First-principles data

PBEsol run on KTcCl6 in R-3m finished: density of electronic states g(E) within roughly 0.4 eV on either side of the Fermi level = 0.875 states/eV per atom
BEEF-vdW run on ordered ZrPdAgIn0.5Al0.5 in P-4m2 finished: density of electronic states g(E) within roughly 0.4 eV on either side of the Fermi level = 0.431 states/eV per atom
AM05 run on PdIn in Pm-3m, Cr at the Pd position, 1-in-16 replacement finished: density of electronic states g(E) within roughly 0.4 eV on either side of the Fermi level = 0.381 states/eV per atom, spin polarisation of the electronic states near the Fermi level = -5.45 %, maximum local spin moment = 3.667 μB
r2SCAN run on NbWSi3C5 in P3m1, Ta at the Nb position, 1-in-4 replacement finished: density of electronic states g(E) within roughly 0.4 eV on either side of the Fermi level = 0.278 states/eV per atom
OFR2 run on LaNiSnGe in Cmcm finished: density of electronic states g(E) within roughly 0.4 eV on either side of the Fermi level = 0.436 states/eV per atom
LDA run on Cu3Al in P4/mmm finished: density of electronic states g(E) within roughly 0.4 eV on either side of the Fermi level = 0.291 states/eV per atom
r2SCAN run on Ta3AsP2 in P-6m2, S at the P position, 1-in-8 replacement finished: density of electronic states g(E) within roughly 0.4 eV on either side of the Fermi level = 0.180 states/eV per atom
BEEF-vdW run on Ga2NAs in Pm finished: density of electronic states g(E) within roughly 0.4 eV on either side of the Fermi level = 0.096 states/eV per atom
HSEsol run on Mg5Ta4 in I4/mmm finished: density of electronic states g(E) within roughly 0.4 eV on either side of the Fermi level = 0.417 states/eV per atom
optPBE-vdW run on Hf3NbN4 in Fmmm finished: density of electronic states g(E) within roughly 0.4 eV on either side of the Fermi level = 0.309 states/eV per atom
PBEsol run on CdAg3 in Pnma finished: density of electronic states g(E) within roughly 0.4 eV on either side of the Fermi level = 0.278 states/eV per atom, E − E(Pm-3m) = 9.44 meV atom⁻¹
PBEsol run on Ir3NiSi2 in P-4m2, neutral Ir on the Si site, simulation box of 24 atoms finished: density of electronic states g(E) within roughly 0.4 eV on either side of the Fermi level = 0.660 states/eV per atom
BLYP run on ScNbN2 in P-3m1 finished: density of electronic states g(E) within roughly 0.4 eV on either side of the Fermi level = 0.206 states/eV per atom
PBEsol run on Pt3Pd13 in Amm2 finished: density of electronic states g(E) within roughly 0.4 eV on either side of the Fermi level = 1.654 states/eV per atom
PBEsol run on NbWRuCo5 in Pmm2, neutral W on the Nb site, simulation box of 32 atoms finished: density of electronic states g(E) within roughly 0.4 eV on either side of the Fermi level = 0.928 states/eV per atom
rev-vdW-DF2 run on W2Pb2S5Se3 in P3m1 finished: density of electronic states g(E) within roughly 0.4 eV on either side of the Fermi level = 0.523 states/eV per atom
TM run on WAs in Cmcm, biaxially strained by +3% in the (001) plane finished: density of electronic states g(E) within roughly 0.4 eV on either side of the Fermi level = 0.574 states/eV per atom
r2SCAN run on Y4TeS4 in P-1 finished: density of electronic states g(E) within roughly 0.4 eV on either side of the Fermi level = 0.370 states/eV per atom
PBEsol run on Mg2Sc6FeCo3 in I4mm finished: density of electronic states g(E) within roughly 0.4 eV on either side of the Fermi level = 0.669 states/eV per atom, spin polarisation of the electronic states near the Fermi level = 4.47 %, G_VRH = 40.22 GPa, E_Hill = 103.0 GPa, highest phonon frequency at q = 0 for the cell used in the calculation = 304.3 1/cm, maximum local spin moment = 0.373 μB
N12 run on TiV2Ir in P42/mmc, neutral vanadium on the Ir site, simulation box of 32 atoms finished: density of electronic states g(E) within roughly 0.4 eV on either side of the Fermi level = 0.981 states/eV per atom
LDA run on CoNiCuSn in Pmmm finished: density of electronic states g(E) within roughly 0.4 eV on either side of the Fermi level = 0.873 states/eV per atom, highest phonon frequency at q = 0 for the cell used in the calculation = 277.3 1/cm
r²SCAN+SOC run on Sr2Cu4GeP3 in P-4m2, neutral Ge self-interstitial, simulation box of 40 atoms finished: density of electronic states g(E) within roughly 0.4 eV on either side of the Fermi level = 0.281 states/eV per atom
optB88-vdW run on CaAgAuIn in F-43m finished: density of electronic states g(E) within roughly 0.4 eV on either side of the Fermi level = 0.397 states/eV per atom
PBEsol+D3(BJ) run on BaSr2Ca3 in P4/mmm, neutral N interstitial defect, simulation box of 24 atoms finished: density of electronic states g(E) within roughly 0.4 eV on either side of the Fermi level = 1.390 states/eV per atom
HSE06 run on Y2SbTe in C2/m finished: density of electronic states g(E) within roughly 0.4 eV on either side of the Fermi level = 0.343 states/eV per atom
HSE06 run on BaNi3Zn2 in P6/mmm finished: density of electronic states g(E) within roughly 0.4 eV on either side of the Fermi level = 0.309 states/eV per atom
optB88-vdW run on Hf2Zr2NbS10 in P3m1, neutral Hf vacancy (site 1 of 2), 45-atom cell (remark: doubtful: the cells may differ in a second way, such as a distortion that only some of them made, so their differences needn't come from the stated change) finished: density of electronic states g(E) within roughly 0.4 eV on either side of the Fermi level = 0.179 states/eV per atom
PBEsol run on NiAs-type PtSn in P63/mmc, Fe at the Sn position, 1-in-16 replacement finished: density of electronic states g(E) within roughly 0.4 eV on either side of the Fermi level = 0.431 states/eV per atom, spin polarisation of the electronic states near the Fermi level = -15.12 %, net spin magnetization integrated over the cell = 3.532 μB, maximum local spin moment = 3.301 μB
r2SCAN run on Ca5Bi3O12 in P-62m, neutral Ca vacancy defect (7-fold site), simulation box of 40 atoms finished: density of electronic states g(E) within roughly 0.4 eV on either side of the Fermi level = 0.003 states/eV per atom
r2SCAN run on Nb3VO8 in Pmmm, under uniaxial strain of -1.6% in the [100] direction finished: density of electronic states g(E) within roughly 0.4 eV on either side of the Fermi level = 0.385 states/eV per atom, spin polarisation of the electronic states near the Fermi level = 43.85 %, maximum local spin moment = 1.967 μB, E_strained − E_unstrained = 2.402 meV atom⁻¹, tension-positive uniaxial stress = -3.810 GPa
r2SCAN run on WC-type NbN, Cu at the Nb position, 1-in-18 replacement finished: density of electronic states g(E) within roughly 0.4 eV on either side of the Fermi level = 0.171 states/eV per atom
TM run on LaLuCo2Si2 in Imma, under uniaxial strain of -1.2% in the [100] direction finished: density of electronic states g(E) within roughly 0.4 eV on either side of the Fermi level = 0.504 states/eV per atom